Computed values

Formula, Symmetry, Case, Functional, Remark, Result
BiLaO3, "R-3, rhombohedral", conduction-band electrons, HSE06 with spin–orbit coupling, -, Seebeck coefficient S at T = 300 K and doping concentration 1e+18 cm⁻³ -490 μV/K; Seebeck coefficient S at T = 300 K and doping concentration 1e+19 cm⁻³ -295 μV/K; Seebeck coefficient S at T = 300 K and doping concentration 1e+20 cm⁻³ -128 μV/K; Seebeck coefficient S at T = 300 K and doping concentration 1e+21 cm⁻³ -67 μV/K
AlPt5Mg4, "P4/mmm, tetragonal", "indium substitutional on aluminum, 1 in 4", r²SCAN+SOC, doubtful: it includes the strain energy of another functional's geometry, substitutional energy 1.85 eV
R-3 CaSnO3(01-12) deposited on Fd-3m Si(110), -, -, r²SCAN+rVV10 with HSE06 band edges, -, valence band discontinuity ΔEv (positive if higher in CaSnO3) -3.46 eV; conduction band discontinuity ΔEc (positive if higher in CaSnO3) 0.228 eV
NbCrSe5, "P2_1/m, monoclinic", -, r²SCAN+rVV10, -, single-crystal elastic constant C44 23.0 GPa; single-crystal elastic constant C55 16.9 GPa; single-crystal elastic constant C66 26.8 GPa; single-crystal elastic constant C15 -9.9 GPa; single-crystal elastic constant C25 -0.5 GPa; single-crystal elastic constant C35 -6.8 GPa
Sc2InAl2N5, R-3m, "-3.6% biaxial strain in the (0001) plane, other dimensions held", r2SCAN, -, strain energy Es 54.09 meV per atom; average in-plane stress (tensile positive) -24.56 GPa
CuYTe2, "C2/m, monoclinic", -, PET-OMAD-S (machine-learned potential), -, bulk modulus B0 43 GPa
InBa4O, "I4_1/a, tetragonal", -, HSE06, -, computed energy gap 0.00 eV
CuSbAsO6, C2/c, -, r²SCAN+U, -, ΔEf -1.31 eV atom⁻¹
Tm2O3, "C2/m, monoclinic", -, r²SCAN shifted to the HSE06 gap, 4f levels left out, direct-transition absorption onset at α = 1 × 10⁴ cm⁻¹ 6.00 eV; computed onset energy in excess of the band gap Eg 0.23 eV; direct-transition absorption onset at α = 10 × 10⁴ cm⁻¹ 6.61 eV; α at 589 nm (direct transitions only) 0.00 per μm; photovoltaic efficiency limit of a 0.5 μm film from direct optical transitions 0.0 %
interface between GaPt and amorphous SiO2, -, -, r2SCAN, a learned potential made the glass, effective work function (EWF) 4.34 eV; work function of the metal surface exposed by separating the interface 4.57 eV; W_sep (unrelaxed) 0.132 J m-2
Al6Sr2Ba, "P6/mmm, hexagonal", -, r2SCAN, -, real part of the relative permittivity at 633 nm 0.39; imaginary permittivity ε″ at 633 nm 6.7
P42/nmc HfO2(001) on R-3 ZnGeO3(0001), -, -, r²SCAN+rVV10 with HSE06 band edges, -, valence band discontinuity ΔEv (positive if higher in HfO2) -1.05 eV; conduction band discontinuity ΔEc (positive if higher in HfO2) 0.790 eV